Calculated properties

1. MgSiO3 (Pbcn): r²SCAN unit cell volume 430.0 Å³, number of atoms in the cell 40
2. AlNi5 (Cmmm): SevenNet-0 (machine-learned potential) volume of the conventional unit cell 132.7 Å³, number of formula units Z 2
3. In$_{3}$Ga$_{2}$AlP$_{6}$ (Pm): GFN1-xTB (tight binding) unit cell volume 286.7 Å³, number of formula units Z 1
4. Hf$_{2}$TaGaC$_{2}$ (P-3m1): r²SCAN unit cell volume 85.92 Å³, number of atoms in the cell 6, volume per atom 14.32 Å³